Computed values

Formula, Space group, Functional, Remark, Net moment [μB/formula unit]
Sc-Zr compound ScZr₂, P6₃/mmc, r²SCAN, the magnetic order is undecided, 0.15
VZr₂NbO₈ (vanadium zirconium niobium oxide), I-4, r²SCAN, another spin order may be lower, 2.00
KCuTe (potassium copper telluride), P2₁3, GGA-PBEsol, -, 0.00
Ni-Zn-In-Sn compound Ni₈Zn₃In₃Sn₁₀, R3m, r²SCAN, -, 0.00
Hf2Ni2Si3, C2/m, r²SCAN, -, 0.00
NaCeIn2Br6, R3, r2SCAN+U, -, 1.0
cobalt digermanide, P-3m1, WC, -, 0.00
Pd-Ni compound PdNi₃, Cmmm, LAK, another spin order may be lower, 2.78